Crystal & Symmetry & Method & Result \\
\hline
orthorhombic KC$_8$ & Fddd, orthorhombic & r2SCAN meta-GGA & phonon energy below which half of the resistivity at 77 K lies 7.9 meV \\
tetragonal Ba$_5$SbP$_2$ & I4/mcm, tetragonal & r²SCAN+rVV10 & shear modulus 19.4 GPa; Young's modulus 47.9 GPa; Poisson ratio 0.23; density 4.82 g/cm³; hydrostatic bulk modulus 29.7 GPa; universal anisotropy index 0.09 \\